a-SiLaBOxNy (Si:La:B = 71:20:9, O:N = 89:11) | r2SCAN+rVV10 (remark: a learned potential made the glass) | mass per unit volume: 3.370 g cm⁻³ | Young's modulus: 76.609 GPa | mean cation coordination number: 4.505 | average bond distance: 1.910 Å | formation energy E_f: -2.869 eV per atom
NaLiSe [R-3m] | GGA-PBEsol (remark: doubtful: two programs disagree under PBEsol) | frequency of the lowest Γ-point optical mode (negative values denote imaginary frequencies): 62.93 1/cm
Cu₂AgPSe₄ [#121], at a temperature of 300 K | r²SCAN | lattice thermal conductivity κL: 0.65 W m⁻¹ K⁻¹ | lattice thermal conductivity κl in the absence of isotopic disorder: 0.65 W m⁻¹ K⁻¹ | κL at 100 nm grain size: 0.59 W m⁻¹ K⁻¹ | lattice thermal diffusivity αL: 0.36 mm²/s | isochoric heat capacity Cv: 1.79 MJ/(m³ K) | heat-capacity-weighted relative anharmonic linewidth (% of phonon frequency): 6.9
LaY₃B₄O₁₂ [#155] | r²SCAN | isotropic average of the electronic dielectric tensor: 3.18